First-principles data

* Pt$_4$Rh [No. 87]: r2SCAN electric field gradient asymmetry η at the rhodium nucleus 0.00
* HfIr$_2$Si$_2$ [No. 139]: r2SCAN electric field gradient asymmetry η at the hafnium nucleus 0.00, electric field gradient V$_{zz}$ at Si -1.01 ×10²¹ V/m², electric field gradient asymmetry η at the silicon nucleus 0.00
* Ti2PdC [P63/mmc]: r2SCAN electric field gradient asymmetry η at the carbon nucleus 0.00
* BNaPt$_3$ [No. 191]: r2SCAN electric field gradient asymmetry η at the boron nucleus 0.00
* SrCa2Ge [Cmcm]: r2SCAN electric field gradient asymmetry η at the strontium nucleus 0.19, electric field gradient asymmetry η at the calcium nucleus 0.95
* Al$_4$Ba$_2$CuPt [No. 38]: r2SCAN electric field gradient asymmetry η at the copper nucleus 0.99, magnitude of e²qQ/h at the Cu site 7.89 MHz, maximum copper nuclear quadrupole resonance (NQR) frequency 4.54 MHz
* CrNi$_5$Pt$_6$ [No. 71]: r2SCAN electric field gradient asymmetry η at the chromium nucleus 0.09
* InPtTb [No. 189]: r2SCAN electric field gradient asymmetry η at the indium nucleus 0.99, magnitude of e²qQ/h at the In site 57.6 MHz, maximum indium nuclear quadrupole resonance (NQR) frequency 8.78 MHz
* HfAu6Zn6 [P6/mmm]: r2SCAN electric field gradient asymmetry η at the hafnium nucleus 0.00, electric field gradient V$_{zz}$ at Zn 2.03 ×10²¹ V/m², electric field gradient asymmetry η at the zinc nucleus 0.33
* Co$_2$NiV [No. 123]: r2SCAN electric field gradient asymmetry η at the nickel nucleus 0.00, magnitude of e²qQ/h at the Ni site 6.16 MHz, maximum nickel nuclear quadrupole resonance (NQR) frequency 3.08 MHz
* F$_6$HfNi [No. 225]: r2SCAN+U electric field gradient asymmetry η at the fluorine nucleus 0.00
* EuBe2P2 [P-3m1]: r2SCAN electric field gradient asymmetry η at the phosphorus nucleus 0.00
* La4PdCu [P4/mcc]: r2SCAN electric field gradient asymmetry η at the copper nucleus 0.00
* Al$_2$Pt$_9$Ta [No. 123]: r2SCAN electric field gradient asymmetry η at the tantalum nucleus 0.00, electric field gradient V$_{zz}$ at Al 0.13 ×10²¹ V/m², electric field gradient asymmetry η at the aluminum nucleus 0.00
* Au$_6$HfPd$_{12}$ [No. 148]: r2SCAN electric field gradient asymmetry η at the hafnium nucleus 0.00
* Ir$_5$TaW$_4$ [No. 123]: r2SCAN electric field gradient asymmetry η at the tantalum nucleus 0.00
* Ca2FeMoO6 [P21/c]: r2SCAN+U electric field gradient asymmetry η at the calcium nucleus 0.33, electric field gradient asymmetry η at the iron nucleus 0.15
* Al$_2$Fe$_2$HfIr$_2$Ti [No. 115]: r2SCAN electric field gradient asymmetry η at the hafnium nucleus 0.00, electric field gradient V$_{zz}$ at Ti 0.047 ×10²¹ V/m², electric field gradient asymmetry η at the titanium nucleus 0.00
* SrNi2RhGa4 [R-3m]: r2SCAN electric field gradient asymmetry η at the rhodium nucleus 0.00
* SrLa2O4 [Fd-3m]: r2SCAN electric field gradient asymmetry η at the oxygen nucleus 0.00, magnitude of e²qQ/h at the O site 0.175 MHz, maximum oxygen nuclear quadrupole resonance (NQR) frequency 0.052 MHz
* AuCHfTi$_2$ [No. 123]: r2SCAN electric field gradient asymmetry η at the hafnium nucleus 0.00, electric field gradient V$_{zz}$ at Ti -12.6 ×10²¹ V/m², electric field gradient asymmetry η at the titanium nucleus 0.01
* Co$_2$S$_4$Zn [No. 227]: r2SCAN electric field gradient asymmetry η at the sulfur nucleus 0.00, magnitude of e²qQ/h at the S site 2.32 MHz, maximum sulfur nuclear quadrupole resonance (NQR) frequency 1.16 MHz
* CoIrMnW [No. 47]: r2SCAN electric field gradient asymmetry η at the cobalt nucleus 0.08